First-principles data

[r2SCAN] Sc₃LiTe₄ (I4/mmm): magnetic moment per formula unit = 0.00 μB